Compound; Space group; Functional; Remark; Result
CdGa3; P4/mmm; r2SCAN meta-GGA; doubtful; "conventional cell volume (Z = 1) 76.57 Å³; volume per atom 19.14 Å³"
cubic ZrRu7; Fm-3m; PET-OMat-S (machine-learned potential); -; conventional cell volume (Z = 4) 466.9 Å³
rhombohedral Ga5PAsSb3; R3m; r2SCAN+D4; -; "conventional cell volume (hexagonal axes) 766.3 Å³; number of formula units Z 3; volume per atom 25.54 Å³"
tetragonal MgTaPt2; P4/mmm; DFT-LDA; -; conventional cell volume (Z = 1) 61.46 Å³
Ra2BiAlO6; Fm-3m; r2SCAN meta-GGA; -; "conventional cell volume 562.0 Å³; number of formula units Z 4"
Chevrel-phase UMo6S8; -; HSE06 hybrid DFT; -; "conventional cell volume (hexagonal axes) 799.6 Å³; number of atoms in the cell 45"
Ba2AlSi3; P-6m2; r2SCAN meta-GGA; -; conventional cell volume (Z = 1) 160.1 Å³
tetragonal YZr4C4N; I4/mmm; DFT (PBEsol); -; conventional cell volume (Z = 2) 260.6 Å³
orthorhombic Ba3SnTi2O9; Cmm2; r2SCAN meta-GGA; -; "conventional cell volume 401.1 Å³; number of atoms in the cell 30; volume per atom 13.37 Å³"
cubic Zn4S3O; P-43m; DFT (PBEsol); -; conventional cell volume (Z = 1) 137.3 Å³
tetragonal Zr2Co2Al; P4/mbm; PET-OMat-S (machine-learned potential); -; "conventional cell volume (Z = 2) 161.1 Å³; volume per atom 16.11 Å³"
rhombohedral LiFeZr2O6; R3; r2SCAN meta-GGA; -; "conventional cell volume (hexagonal axes) 345.0 Å³; number of formula units Z 3"
PbGeF8; C2/m; PBE+D3(BJ); doubtful; "conventional cell volume 276.9 Å³; number of atoms in the cell 20"
cubic TaCo2; Fd-3m; EAM (force field); -; conventional cell volume (Z = 8) 312.6 Å³
HfZr2SiC4; P3m1; SevenNet-l3i5 (machine-learned potential); -; "conventional cell volume 121.1 Å³; number of atoms in the cell 8"
monoclinic Cd5PbTe6; C2/m; r2SCAN meta-GGA; -; conventional cell volume (Z = 2) 698.9 Å³